Calculated properties

Q: What does r2SCAN meta-GGA give for RuInO4 in P2/c, No. 13 (calculated at 300 K)?
A: The median free path of the heat carriers is 62 nm, the median speed of heat-carrying phonons is 3.1 km/s and the thermal-conductivity-weighted median phonon lifetime is 18 ps.

Q: What does r2SCAN meta-GGA give for WZ aluminium arsenide (calculated at 300 K)?
A: The median free path of the heat carriers is 350 nm, the median speed of heat-carrying phonons is 3.0 km/s and the thermal-conductivity-weighted median phonon lifetime is 97 ps.

Q: What does r2SCAN meta-GGA give for Sc2InIrO8 in Cmmm (at 600 K)?
A: The median free path of the heat carriers is 18 nm, the median speed of heat-carrying phonons is 3.1 km/s and the thermal-conductivity-weighted median phonon lifetime is 4.6 ps.

Task: estimate the r2SCAN meta-GGA result for TaCa2Na3O6 in Fddd, No. 70 (calculated at 300 K).
Answer: median free path of the heat carriers 44 nm, median speed of heat-carrying phonons 3.5 km/s and thermal-conductivity-weighted median phonon lifetime 12 ps

Q: What does r2SCAN meta-GGA give for RuTeSe in P213 (at 600 K)?
A: The median free path of the heat carriers is 31 nm, the median speed of heat-carrying phonons is 2.8 km/s and the thermal-conductivity-weighted median phonon lifetime is 11 ps.

Q: What does r2SCAN meta-GGA give for IrCaSr2O6 in P2_1/c, No. 14 (calculated at 300 K)?
A: The median free path of the heat carriers is 30 nm, the median speed of heat-carrying phonons is 2.9 km/s and the thermal-conductivity-weighted median phonon lifetime is 10 ps.

Task: estimate the r²SCAN+U result for MgMn(CO3)2 in R-3 (at 600 K).
Answer: median free path of the heat carriers 7.5 nm, median speed of heat-carrying phonons 3.5 km/s and thermal-conductivity-weighted median phonon lifetime 2.0 ps

Q: What does r²SCAN+U give for MnMg2F6 in P-31m, No. 162 (calculated at 600 K)?
A: The median free path of the heat carriers is 8.7 nm, the median speed of heat-carrying phonons is 3.0 km/s and the thermal-conductivity-weighted median phonon lifetime is 2.5 ps.

Q: What does r²SCAN+rVV10 give for ZrMnBa2Se5 in Cmc2_1, No. 36 (calculated at 600 K)?
A: The median free path of the heat carriers is 9.1 nm, the median speed of heat-carrying phonons is 1.7 km/s and the thermal-conductivity-weighted median phonon lifetime is 4.9 ps.

Task: estimate the r2SCAN meta-GGA result for rock salt magnesium monoxide (calculated at 300 K).
Answer: median free path of the heat carriers 43 nm, median speed of heat-carrying phonons 5.9 km/s and thermal-conductivity-weighted median phonon lifetime 6.1 ps

Task: estimate the r2SCAN meta-GGA result for NdVO4 in I41/amd (at 600 K).
Answer: median free path of the heat carriers 19 nm, median speed of heat-carrying phonons 3.5 km/s and thermal-conductivity-weighted median phonon lifetime 5.3 ps

Q: What does r2SCAN meta-GGA give for Hg-1223 (Hg1223) (calculated at 600 K)?
A: The median free path of the heat carriers is 2.9 nm, the median speed of heat-carrying phonons is 2.4 km/s and the thermal-conductivity-weighted median phonon lifetime is 1.2 ps.